First-principles data

Formula	Space group	Theory	Result
cubic AlAg2Ti	Fm-3m, No. 225	r2SCAN	unit cell volume (Z = 4) 262.9 Å³; volume per atom 16.43 Å³
triclinic AlGaOs2RuSi3	P-1, No. 2	r2SCAN	cell volume (Z = 6) 680.2 Å³